Computed values

ZnNiGe$_2$ (P$\bar{3}$m1)
functional: PBEsol
unit-cell volume (4 atoms): 61.85 Å³